First-principles data

r2SCAN meta-GGA gives tetragonal La₁₂Ru₃In₂ [I4/mmm] a 5d orbital population per La atom (occupied states) of 2.1, a lanthanum 5d band centre (filled states only, Fermi level at zero) of -1.49 eV, a 4f orbital population per La atom (occupied states) of 0.1, a lanthanum 4f band centre (filled states only, Fermi level at zero) of -1.34 eV, a 4d orbital population per Ru atom (occupied states) of 7.3 and a ruthenium 4d band centre (filled states only, Fermi level at zero) of -2.11 eV.
r2SCAN meta-GGA predicts that tetragonal Mn₆RuPt [P4/mmm] has a 3d orbital population per Mn atom (occupied states) of 5.6, a manganese 3d band centre (filled states only, Fermi level at zero) of -3.28 eV, a 4d orbital population per Ru atom (occupied states) of 7.7, a ruthenium 4d band centre (filled states only, Fermi level at zero) of -2.34 eV, a 5d orbital population per Pt atom (occupied states) of 9.1 and a platinum 5d band centre (filled states only, Fermi level at zero) of -4.07 eV.
r2SCAN meta-GGA predicts that monoclinic Ca₃HfZr₂As₆ [C2/m] has a 5d orbital population per Hf atom (occupied states) of 2.8, a 4d orbital population per Zr atom (occupied states) of 2.8, a 4s orbital population per As atom (occupied states) of 1.6, an arsenic 4s band centre (filled states only, Fermi level at zero) of -10.59 eV, a 4p orbital population per As atom (occupied states) of 4.3 and an arsenic 4p band centre (filled states only, Fermi level at zero) of -2.50 eV.
r²SCAN+rVV10 predicts that C10H18Al2N2O12 [C2] has a 2p orbital population per C atom (occupied states) of 2.5, a normalized first moment of the occupied C 2p projected density of states about the VBM of -4.95 eV, a 2p orbital population per O atom (occupied states) of 4.9 and a normalized first moment of the occupied O 2p projected density of states about the VBM of -3.16 eV.
r2SCAN meta-GGA gives orthorhombic Y₂Co₂Al [Cmmm] a 4d orbital population per Y atom (occupied states) of 2.2, an yttrium 4d band centre (filled states only, Fermi level at zero) of -2.01 eV, a 3d orbital population per Co atom (occupied states) of 7.8, a cobalt 3d band centre (filled states only, Fermi level at zero) of -2.18 eV, a 3p orbital population per Al atom (occupied states) of 2.4 and an aluminum 3p band centre (filled states only, Fermi level at zero) of -1.84 eV.
r2SCAN meta-GGA predicts that orthorhombic NpGa₄ [Imma] has a 4p orbital population per Ga atom (occupied states) of 1.8 and a gallium 4p band centre (filled states only, Fermi level at zero) of -3.54 eV.
r²SCAN+rVV10 gives triclinic CaICl₂ [P-1] a 5p orbital population per I atom (occupied states) of 5.0, a normalized first moment of the occupied I 5p projected density of states about the VBM of -1.84 eV, a 3p orbital population per Cl atom (occupied states) of 5.8 and a normalized first moment of the occupied Cl 3p projected density of states about the VBM of -3.25 eV.
r2SCAN meta-GGA gives CaIrIn2Al2 [Pmma] a 5d orbital population per Ir atom (occupied states) of 8.2, an iridium 5d band centre (filled states only, Fermi level at zero) of -3.18 eV, a 5s orbital population per In atom (occupied states) of 1.1, an indium 5s band centre (filled states only, Fermi level at zero) of -5.76 eV, a 5p orbital population per In atom (occupied states) of 2.4 and an indium 5p band centre (filled states only, Fermi level at zero) of -2.78 eV.
r2SCAN meta-GGA predicts that orthorhombic LaAuGa [Imm2] has a 5d orbital population per La atom (occupied states) of 2.1, a lanthanum 5d band centre (filled states only, Fermi level at zero) of -2.67 eV, a 4f orbital population per La atom (occupied states) of 0.2, a lanthanum 4f band centre (filled states only, Fermi level at zero) of -1.88 eV, a 5d orbital population per Au atom (occupied states) of 9.5 and a gold 5d band centre (filled states only, Fermi level at zero) of -5.01 eV.
r²SCAN+rVV10 gives La6MgGe2Se14 [P3] a 5d orbital population per La atom (occupied states) of 1.8, a 4f orbital population per La atom (occupied states) of 0.2, a normalized first moment of the occupied La 4f projected density of states about the VBM of -1.41 eV, a 4s orbital population per Ge atom (occupied states) of 1.3, a normalized first moment of the occupied Ge 4s projected density of states about the VBM of -9.59 eV and a 4p orbital population per Ge atom (occupied states) of 2.3.
r2SCAN meta-GGA predicts that monoclinic Y₄Ni₂InGe₄ [C2/m] has a 5p orbital population per In atom (occupied states) of 2.1, an indium 5p band centre (filled states only, Fermi level at zero) of -2.88 eV, a 4s orbital population per Ge atom (occupied states) of 1.3, a germanium 4s band centre (filled states only, Fermi level at zero) of -8.96 eV, a 4p orbital population per Ge atom (occupied states) of 3.1 and a germanium 4p band centre (filled states only, Fermi level at zero) of -2.93 eV.
r2SCAN meta-GGA gives Ba(O2)3 [C2/c] a 5p orbital population per Ba atom (occupied states) of 6.0, a normalized first moment of the occupied Ba 5p projected density of states about the VBM of -11.99 eV, a 2p orbital population per O atom (occupied states) of 4.0 and a normalized first moment of the occupied O 2p projected density of states about the VBM of -5.11 eV.
r2SCAN meta-GGA gives NpRu2RhB2 [Cmmm] a 6d orbital population per Np atom (occupied states) of 2.4, a neptunium 6d band centre (filled states only, Fermi level at zero) of -2.79 eV, a 5f orbital population per Np atom (occupied states) of 4.0, a neptunium 5f band centre (filled states only, Fermi level at zero) of -0.99 eV, a 4d orbital population per Ru atom (occupied states) of 7.2 and a ruthenium 4d band centre (filled states only, Fermi level at zero) of -2.85 eV.
r²SCAN+U+rVV10 gives monoclinic CoCl₂·6H₂O [C2/m] a 3p orbital population per Cl atom (occupied states) of 5.6 and a normalized first moment of the occupied Cl 3p projected density of states about the VBM of -1.41 eV.
r²SCAN+rVV10 predicts that monoclinic InF₄ [C2/m] has a 5s orbital population per In atom (occupied states) of 0.4, a normalized first moment of the occupied In 5s projected density of states about the VBM of -4.36 eV, a 5p orbital population per In atom (occupied states) of 0.5, a normalized first moment of the occupied In 5p projected density of states about the VBM of -2.77 eV, a 2p orbital population per F atom (occupied states) of 5.4 and a normalized first moment of the occupied F 2p projected density of states about the VBM of -1.99 eV.
r²SCAN+U gives monoclinic GdYb₂VO₆ [C2/m] a 4f orbital population per Yb atom (occupied states) of 13.5, an ytterbium 4f band centre (filled states only, Fermi level at zero) of -1.12 eV, a 3d orbital population per V atom (occupied states) of 2.9, a vanadium 3d band centre (filled states only, Fermi level at zero) of -4.32 eV, a 2p orbital population per O atom (occupied states) of 4.9 and an oxygen 2p band centre (filled states only, Fermi level at zero) of -4.41 eV.
r2SCAN meta-GGA predicts that monoclinic Hf₂CuSi [P2₁/m] has a 5d orbital population per Hf atom (occupied states) of 3.1, a hafnium 5d band centre (filled states only, Fermi level at zero) of -1.95 eV, a 3d orbital population per Cu atom (occupied states) of 9.6, a copper 3d band centre (filled states only, Fermi level at zero) of -3.80 eV, a 3p orbital population per Si atom (occupied states) of 3.2 and a silicon 3p band centre (filled states only, Fermi level at zero) of -3.10 eV.
r2SCAN meta-GGA predicts that orthorhombic TaW₃Mo₈ [Cmmm] has a 5d orbital population per Ta atom (occupied states) of 3.9, a tantalum 5d band centre (filled states only, Fermi level at zero) of -2.66 eV, a 5d orbital population per W atom (occupied states) of 4.9, a tungsten 5d band centre (filled states only, Fermi level at zero) of -3.11 eV, a 4d orbital population per Mo atom (occupied states) of 5.2 and a molybdenum 4d band centre (filled states only, Fermi level at zero) of -2.89 eV.
r2SCAN meta-GGA gives Sr8PtSi2O14 [C2] a 5d orbital population per Pt atom (occupied states) of 7.6, a normalized first moment of the occupied Pt 5d projected density of states about the VBM of -3.54 eV, a 3p orbital population per Si atom (occupied states) of 0.9, a normalized first moment of the occupied Si 3p projected density of states about the VBM of -4.84 eV, a 2p orbital population per O atom (occupied states) of 5.2 and a normalized first moment of the occupied O 2p projected density of states about the VBM of -2.94 eV.
r²SCAN+rVV10 gives trigonal Zr₃IBr₇ [P3m1] a 4d orbital population per Zr atom (occupied states) of 2.8, a 5p orbital population per I atom (occupied states) of 5.0, a normalized first moment of the occupied I 5p projected density of states about the VBM of -3.72 eV, a 4p orbital population per Br atom (occupied states) of 5.3 and a normalized first moment of the occupied Br 4p projected density of states about the VBM of -3.75 eV.
r²SCAN+rVV10 gives orthorhombic La₂RhS [Cmcm] a 5d orbital population per La atom (occupied states) of 2.1, a lanthanum 5d band centre (filled states only, Fermi level at zero) of -2.70 eV, a 4f orbital population per La atom (occupied states) of 0.2, a lanthanum 4f band centre (filled states only, Fermi level at zero) of -2.15 eV, a 4d orbital population per Rh atom (occupied states) of 8.4 and a rhodium 4d band centre (filled states only, Fermi level at zero) of -2.23 eV.
r2SCAN meta-GGA predicts that LuMg₂ Laves phase has a 5d orbital population per Lu atom (occupied states) of 2.4, a lutetium 5d band centre (filled states only, Fermi level at zero) of -1.34 eV, a 4f orbital population per Lu atom (occupied states) of 14 and a lutetium 4f band centre (filled states only, Fermi level at zero) of -5.61 eV.
r2SCAN meta-GGA gives Tl2Ga2Sb2O7 [P-3m1] a 2p orbital population per O atom (occupied states) of 5.0 and a normalized first moment of the occupied O 2p projected density of states about the VBM of -2.27 eV.
r2SCAN meta-GGA predicts that tetragonal SrIrPtGa₂ [P4/nmm] has a 5d orbital population per Ir atom (occupied states) of 8.3, an iridium 5d band centre (filled states only, Fermi level at zero) of -2.49 eV, a 5d orbital population per Pt atom (occupied states) of 9.1, a platinum 5d band centre (filled states only, Fermi level at zero) of -3.59 eV, a 4s orbital population per Ga atom (occupied states) of 1.3 and a gallium 4s band centre (filled states only, Fermi level at zero) of -6.94 eV.
r2SCAN meta-GGA gives tetragonal La₂Ni₄AuSn₃ [P-4m2] a 5d orbital population per La atom (occupied states) of 2.2, a lanthanum 5d band centre (filled states only, Fermi level at zero) of -2.43 eV, a 4f orbital population per La atom (occupied states) of 0.2, a lanthanum 4f band centre (filled states only, Fermi level at zero) of -1.68 eV, a 3d orbital population per Ni atom (occupied states) of 8.9 and a nickel 3d band centre (filled states only, Fermi level at zero) of -1.59 eV.
r2SCAN meta-GGA predicts that monoclinic Ca₈Rh₂Cu [Cm] has a 4d orbital population per Rh atom (occupied states) of 9.1, a rhodium 4d band centre (filled states only, Fermi level at zero) of -1.81 eV, a 3d orbital population per Cu atom (occupied states) of 9.9 and a copper 3d band centre (filled states only, Fermi level at zero) of -2.77 eV.
r2SCAN meta-GGA gives hexagonal TaMoIr₆ [P-6m2] a 5d orbital population per Ta atom (occupied states) of 3.9, a tantalum 5d band centre (filled states only, Fermi level at zero) of -3.82 eV, a 4d orbital population per Mo atom (occupied states) of 5.2, a molybdenum 4d band centre (filled states only, Fermi level at zero) of -3.64 eV, a 5d orbital population per Ir atom (occupied states) of 7.8 and an iridium 5d band centre (filled states only, Fermi level at zero) of -3.93 eV.
r2SCAN meta-GGA gives Ba5Ga2Bi [I4/mcm] a 5p orbital population per Ba atom (occupied states) of 6.0, a barium 5p band centre (filled states only, Fermi level at zero) of -14.43 eV, a 4s orbital population per Ga atom (occupied states) of 1.5, a gallium 4s band centre (filled states only, Fermi level at zero) of -5.56 eV, a 4p orbital population per Ga atom (occupied states) of 3.1 and a gallium 4p band centre (filled states only, Fermi level at zero) of -1.07 eV.
r2SCAN meta-GGA gives hexagonal Hf₃Se₄ [P6₃/m] a 5d orbital population per Hf atom (occupied states) of 3.1, a 4p orbital population per Se atom (occupied states) of 4.4 and a selenium 4p band centre (filled states only, Fermi level at zero) of -4.54 eV.
r2SCAN meta-GGA predicts that orthorhombic La₂Ag₅Al₅ [Pmmm] has a 3p orbital population per Al atom (occupied states) of 2.4 and an aluminum 3p band centre (filled states only, Fermi level at zero) of -3.06 eV.
r2SCAN meta-GGA predicts that monoclinic PtAuZn₄ [C2/m] has a 5d orbital population per Pt atom (occupied states) of 9.3, a platinum 5d band centre (filled states only, Fermi level at zero) of -3.66 eV, a 5d orbital population per Au atom (occupied states) of 9.8, a gold 5d band centre (filled states only, Fermi level at zero) of -5.32 eV, a 3d orbital population per Zn atom (occupied states) of 10 and a zinc 3d band centre (filled states only, Fermi level at zero) of -7.83 eV.
r2SCAN meta-GGA predicts that monoclinic CaSnGeO₅ [C2/c] has a 4p orbital population per Ge atom (occupied states) of 1.0, a normalized first moment of the occupied Ge 4p projected density of states about the VBM of -3.83 eV, a 2p orbital population per O atom (occupied states) of 5.1 and a normalized first moment of the occupied O 2p projected density of states about the VBM of -2.09 eV.